Simulation summary

r2SCAN+rVV10 run on triclinic C10H12CoNO7P [No. 2] finished: C11 = 49.2 GPa, C12 = 29.6 GPa, C13 = 17.4 GPa, C22 = 74.7 GPa, C23 = 21.6 GPa, C33 = 42.6 GPa
r2SCAN meta-GGA run on tetragonal La4Cu4O4Se3S [No. 99] finished: r.m.s. amplitude of thermal vibration of La along the c-axis at T = 298 K = 0.082 Å, root-mean-square displacement of lanthanum perpendicular to the c axis at 298 K = 0.072 Å, r.m.s. amplitude of thermal vibration of Cu along the c-axis at T = 298 K = 0.135 Å, root-mean-square displacement of copper perpendicular to the c axis at 298 K = 0.149 Å, r.m.s. amplitude of thermal vibration of O along the c-axis at T = 298 K = 0.096 Å, root-mean-square displacement of oxygen perpendicular to the c axis at 298 K = 0.078 Å
r2SCAN meta-GGA run on rhombohedral Cs2ScU3O12 [No. 166] finished: formation energy from the elements = -3.08 eV/atom
r2SCAN meta-GGA run on Li2BaY4Te6 [P3m1] finished: bandwidth of hyperbolic dispersion = 0.00 eV, C* = 13, CIE L* = 42, color coordinate a* = 7, color coordinate b* = -10, minimum plasma frequency over polarization directions = 0.56 eV
r2SCAN+U, with PBEsol+U's ε∞ run on monoclinic Bi2CoMnO6 [No. 15] finished: static dielectric constant ε_0 = 46.6
r2SCAN meta-GGA run on tetragonal Sc2WO6 [No. 136] finished: effective LO phonon energy ħω_LO = 86 meV
r2SCAN+rVV10 run on triclinic Rb2Sb4S7 [No. 2], (100) facet finished: surface energy = 0.23 J/m^2
r2SCAN meta-GGA run on Mg3ZrZn4 [P4/mmm] finished: bare Drude plasma energy = 5.26 eV, lowest bare plasma energy over all polarisations = 4.45 eV, energy of the lowest plasmon mode = 13.44 eV, −ε_1/ε_2 at 633 nm = 0.21, fraction of incident sunlight absorbed by an opaque specimen = 38 %, daylight transmission at 10 nm thickness = 20 %
r2SCAN meta-GGA run on triclinic Na6PdF12 [No. 2] finished: ΔE_hull = 30 meV/atom, cohesive energy of the solid = 3.40 eV/atom, ρ = 3.08 g cm⁻³
r2SCAN+rVV10 with HSE06 band edges run on ZrSe2(0001) (P-3m1)/RbLuS2(0001) (R-3m) stack finished: VBO (film − the substrate) = -0.718 eV, CBO (film − the substrate) = -3.11 eV
r2SCAN+rVV10 run on rhombohedral RbBiS2 [No. 166] finished: pressure derivative of the highest mode frequency = 6.1 cm-1/GPa, −d ln ω_max/d ln V = 1.05, lowest mode Grüneisen constant from 50 cm-1 upwards = 1.04, modulus of volume elasticity = 44 GPa
HSE06 + SOC run on monoclinic Ba2SnTe2S2 [No. 11], conduction electrons finished: thermoelectric power at 300 K and a carrier density of 1e+18 cm⁻³ = -413 μV/K, thermoelectric power at 300 K and a carrier density of 1e+19 cm⁻³ = -222 μV/K, thermoelectric power at 300 K and a carrier density of 1e+20 cm⁻³ = -78 μV/K, thermoelectric power at 300 K and a carrier density of 1e+21 cm⁻³ = -32 μV/K
r2SCAN + SOC run on TaN [I41md] (remark: The undoped crystal's own electrons and holes change the coefficient by 10 μV/K or more up to 10¹⁸ per cm³ at 600 K and up to 10¹⁹ at 900 K, and the second set's often at heavier doping and lower temperature too. Those values hang on the gap, and on giving electrons and holes the same relaxation time. r2SCAN usually makes a gap too narrow. HSE06 gives these bands a gap of 0.75 eV) finished: intrinsic σ/τ along the a axis at 300 K = 0.00011 ×10¹⁸ per Ω m s, intrinsic σ/τ along the a axis at 600 K = 0.053 ×10¹⁸ per Ω m s, intrinsic σ/τ along the a axis at 900 K = 0.55 ×10¹⁸ per Ω m s, intrinsic electrical conductivity in the c direction divided by the relaxation time at 300 K = 6.7e-05 ×10¹⁸ per Ω m s, intrinsic electrical conductivity in the c direction divided by the relaxation time at 600 K = 0.031 ×10¹⁸ per Ω m s, intrinsic electrical conductivity in the c direction divided by the relaxation time at 900 K = 0.32 ×10¹⁸ per Ω m s
PET-OMAD-S (machine-learned potential) run on C40 titanium disilicide [No. 180], (0001) facet, 8.7 Å film finished: surface energy = 2.01 J/m^2
r2SCAN meta-GGA run on hexagonal Zn3GaAl3 [No. 176] finished: bulk resistivity times mean free path along the axis where the product is largest = 7.47 ×10⁻¹⁶ Ω m²
DFT-LDA run on orthorhombic Cs2Pb2I2Cl3Br [No. 38], +5.4% shear strain between [100] and [001] (remark: without LO-TO splitting) finished: highest phonon wavenumber at q = 0 (without LO–TO splitting) = 226 1/cm
r2SCAN+rVV10 run on hexagonal Cs3In2Br9 [No. 194] finished: ΔE_hull = 0.0 meV/atom, cohesive energy of the solid = 3.03 eV/atom, ρ = 4.60 g cm⁻³
HSE06 hybrid DFT run on hexagonal Ca12NiCu11As12 [No. 189] finished: computed electronic band gap = 0.00 eV
r2SCAN meta-GGA run on trigonal Ca4Ag3Au2 [No. 164] finished: formation energy from the elements = -0.49 eV/atom
r2SCAN + SOC run on tetragonal HoIrSi3 [No. 107], hole transport (remark: The undoped crystal's own electrons and holes change the coefficient by 10 μV/K or more up to 10²¹ per cm³ at 300 K, up to 10²¹ at 600 K and up to 10²¹ at 900 K, and the second set's often at heavier doping and lower temperature too. Those values hang on the overlap, and on giving electrons and holes the same relaxation time. In the DFT code and without spin-orbit coupling, HSE06 gives these bands no gap) finished: thermoelectric power at 300 K and a carrier density of 1e+18 cm⁻³ = 2 μV/K, thermoelectric power at 300 K and a carrier density of 1e+19 cm⁻³ = 2 μV/K, thermoelectric power at 300 K and a carrier density of 1e+20 cm⁻³ = 2 μV/K, thermoelectric power at 300 K and a carrier density of 1e+21 cm⁻³ = 2 μV/K
r2SCAN meta-GGA run on monoclinic Ba3Cu4As4 [No. 12] finished: B_0 = 44 GPa
r2SCAN meta-GGA run on tetragonal SrRh2GaGe [No. 129] finished: free-carrier plasma frequency = 4.32 eV, RMS Fermi velocity = 5.83 ×10⁵ m/s, figure of merit ρ_0λ = 15.8 ×10⁻¹⁶ Ω m², ħω_p,min = 3.79 eV, maximum plasma frequency = 4.57 eV, ρ_0λ along the best axis = 13.6 ×10⁻¹⁶ Ω m²
r2SCAN meta-GGA run on orthorhombic GdC6N9 [No. 63] finished: local magnetic moment on Gd = 6.91 μ_B
r2SCAN shifted to the HSE06 gap run on monoclinic CeP5 [No. 11] finished: computed absorption onset energy minus bandgap = 0.31 eV, photon energy hν at the 10 per micron onset of direct absorption = 1.86 eV, optical absorption coefficient for vertical transitions at a wavelength of 589 nm = 16 per μm, theoretical maximum power conversion efficiency of a 0.5 μm thick solar cell from direct absorption = 7.9 %
rMS-RPBEl run on tetragonal MgLa14Bi [No. 123], neutral magnesium antisite on the lanthanum site (site 5 of 5), 32-atom cell, from the pure elements (remark: doubtful: it includes the strain energy of another functional's geometry) finished: formation energy = 0.09 eV
r2SCAN meta-GGA run on tetragonal AgAu7Ga2Sb2 [No. 139] finished: volume-specific absorption cross-section σ_abs/V of a small sphere in H₂O (400–700 nm) = 17 μm²/μm³, volume-specific absorption cross-section σ_abs/V of a small sphere in H₂O (700–1350 nm) = 1.9 μm²/μm³
r2SCAN meta-GGA run on tetragonal TiRh5Ga4 [No. 123], (110) facet, 8.3 Å film finished: surface energy = 1.58 J/m^2
r2SCAN meta-GGA run on Sr2CdTeO6 [P21/c] finished: elastic shear modulus = 53 GPa, modulus of elasticity = 139 GPa
DFT (PBEsol) run on tetragonal Zr4FePd [No. 123] finished: lowest zone-centre optic mode frequency (negative when imaginary) = 62.52 1/cm
r2SCAN+U run on Ca5FeO6 [C2/m], at 600 K finished: 50% thermal conductivity accumulation frequency at 100 nm grain size = 99 1/cm, 90% thermal conductivity accumulation frequency at 100 nm grain size = 374 1/cm
r2SCAN meta-GGA run on tetragonal La2YAu2 [No. 127] finished: Fermi-level DOS projected onto La 5d orbitals (per eV per La atom) = 1.23, Fermi-level DOS projected onto La 4f orbitals (per eV per La atom) = 0.15, Fermi-level DOS projected onto Y 4d orbitals (per eV per Y atom) = 1.19, Fermi-level DOS projected onto Au 5d orbitals (per eV per Au atom) = 0.059
PET-OMat-S (machine-learned potential) run on tetragonal Nb3IrNi2 [No. 123] finished: cell volume per atom = 15.1 A^3/atom